| Crystal | Symmetry | Case | Method | Remark | Result |
|---|---|---|---|---|---|
| RuCuAl | Imma | +1% uniaxial strain along [001] | r2SCAN meta-GGA | - | density of states within about 0.2 eV of the Fermi energy 0.534 states/eV per atom; degree of spin polarisation around EF -27.92 %; largest atomic spin magnetic moment 0.999 μ_B; strain energy Es 1.031 meV/atom; uniaxial stress (tension positive) 2.571 GPa |
| TaTi5 | #189 | -1.2% uniaxial strain along [0001] | mTASK | - | density of states within about 0.2 eV of the Fermi energy 1.161 states/eV per atom |
| Ga3AuSc2 | #156 | +5.4% shear strain between [0001] and [11-20] | WC | - | density of states within about 0.2 eV of the Fermi energy 0.265 states/eV per atom |
| Pb2ZnBa | #139 | - | MS2 | - | density of states within about 0.2 eV of the Fermi energy 0.489 states/eV per atom |
| BiVTi2Zr4 | #38 | - | vdW-DF | - | density of states within about 0.2 eV of the Fermi energy 1.314 states/eV per atom |
| RhVTa2 | #123 | - | DFT-LDA | - | density of states within about 0.2 eV of the Fermi energy 0.824 states/eV per atom; ⟨vF⟩ 3.412 10⁵ m/s |
| Hf6CN2 | #162 | (11-20) face, 8.3 Å film | rev-vdW-DF2 | doubtful | density of states within about 0.2 eV of the Fermi energy 1.054 states/eV per atom |
| NiPt2PdGe2 | #156 | at 4.5 GPa | DFT-LDA | - | density of states within about 0.2 eV of the Fermi energy 0.387 states/eV per atom |